Simulation summary

We ran r2SCAN+U on Ba3Cr(BO3)3 (R-3) and found that its unit-cell volume (hexagonal axes, Z = 6) is 1263 Å³.

When B6P5As (Cm, No. 8) is calculated with GFN1-xTB (tight binding), the unit-cell volume (Z = 2) is 291.6 Å³.

When Mn2CoO6 (C2/m, No. 12) is calculated with r2SCAN+U, the unit-cell volume is 169.4 Å³ and the number of formula units Z is 2.

We ran LDA on MgCu4Sn-type Ni4LuMg and found that its unit-cell volume is 309.0 Å³ and its number of formula units Z is 4.